Computed values

According to SOGGA, Ti2Pt3 (Cmcm) has a unit cell volume of 301.8 Å³ and a number of atoms in the cell of 20.
At the vdW-DF3-opt2 level, NbSe$_2$ (I4$_1$/a) shows a unit-cell volume of 2250 Å³ and a number of formula units Z of 32.
According to PBEsol, HgCdSe$_2$ (R$\bar{3}$m) has a conventional cell volume (hexagonal axes, 12 atoms) of 271.2 Å³ and a volume per atom of 22.60 Å³.
According to r2SCAN, CaCo2Ge2 (I4/mmm) has a cell volume V of 160.1 Å³, a number of atoms in the cell of 10 and a volume per atom of 16.01 Å³.
At the HSE06 level, delafossite AlAgO$_2$ (R$\bar{3}$m) shows a unit cell volume (hexagonal axes) of 132.4 Å³ and a number of atoms in the cell of 12.
According to r2SCAN, Bi$_3$Zr$_2$Hf (Cmcm) has a unit-cell volume of 601.9 Å³ and a number of formula units Z of 4.
At the WC level, GaInAsSb (P3m1) shows a unit cell volume of 113.9 Å³ and a number of atoms in the cell of 4.
At the r2SCAN level, InPd$_6$Ta (P4/mmm) shows a unit cell volume of 124.5 Å³ and a number of atoms in the cell of 8.
According to r2SCAN, LaMg2Pd (Cmcm) has a volume of the unit cell of 380.6 Å³ and a number of atoms in the cell of 16.
According to PBE, PbB$_2$GeO$_6$ (R$\bar{3}$) has a cell volume (hexagonal axes) of 348.1 Å³, a number of atoms in the cell of 30 and a volume per atom of 11.60 Å³.
According to r2SCAN+rVV10, CuIn3Se5 (P21) has a volume of the conventional unit cell of 480.6 Å³ and a number of formula units Z of 2.
According to PET-MAD-S 1.6 (machine-learned potential), PbSi$_3$Ge$_4$ (P$\bar{4}$3m) has a unit cell volume of 189.6 Å³ and a number of formula units Z of 1.